DFT results

formula; symmetry; system; method; energy separation between the dopant's acceptor level and the closer band edge [eV]
MgZn7O8; Cm; Li on Zn's site; derived from HSE06, and from the study of a defect (r²SCAN, against HSE06's band edges, with one trapped carrier's self-interaction removed); 0.52